HSE06+BSE run on NaLiMgSe2 in P3m1, #156, cell parameters taken from NaLiMgS2 finished: refractive index at 589 nm with excitons = 2.405
HSE06+BSE run on BeS in P42/mnm, +1% uniaxial strain along [001] finished: refractive index at 589 nm with excitons = 2.384
HSE06+BSE run on CaAl2Se4 in I422 finished: refractive index at 589 nm with excitons = 2.586